Computed values

r²SCAN gives Mg2PdSi2 (space group C2/m) a reflection dip wavelength λ_dip of 610 nm and a reflectivity at the dip wavelength of 44 %.
r²SCAN gives tetragonal Ba2ZnAl4Si3 (space group P-4m2) a reflection dip wavelength λ_dip of 440 nm and a reflectivity at the dip wavelength of 53 %.
r²SCAN gives rhombohedral AgGaAl2 (space group R-3m) a reflection dip wavelength λ_dip of 620 nm and a reflectivity at the dip wavelength of 77 %.
r²SCAN predicts that tetragonal BaRhSn (space group P4/nmm) has a reflection dip wavelength λ_dip of 550 nm and a reflectivity at the dip wavelength of 38 %.
r²SCAN+rVV10 gives orthorhombic Y3ScSb2 (space group Immm) a reflection dip wavelength λ_dip of 580 nm and a reflectivity at the dip wavelength of 33 %.
r²SCAN predicts that orthorhombic Sc3PS2 (space group Immm) has a reflection dip wavelength λ_dip of 570 nm and a reflectivity at the dip wavelength of 12 %.
r²SCAN predicts that Sr5Ir6O18 (space group Im-3) has a reflection dip wavelength λ_dip of 740 nm and a reflectivity at the dip wavelength of 7 %.
r²SCAN predicts that cubic Sr2Pd6Ge (space group Fm-3m) has a reflection dip wavelength λ_dip of 390 nm and a reflectivity at the dip wavelength of 39 %.
r²SCAN gives cubic SrCaAgSn (space group F-43m) a reflection dip wavelength λ_dip of 550 nm and a reflectivity at the dip wavelength of 44 %.
r²SCAN+rVV10 predicts that orthorhombic CaLa2Bi3 (space group Immm) has a reflection dip wavelength λ_dip of 610 nm and a reflectivity at the dip wavelength of 31 %.
r²SCAN gives orthorhombic ScPd2 (space group Pnma) a reflection dip wavelength λ_dip of 430 nm and a reflectivity at the dip wavelength of 43 %.
r²SCAN gives tetragonal V2CoAl (space group I4/mmm) a reflection dip wavelength λ_dip of 740 nm and a reflectivity at the dip wavelength of 55 %.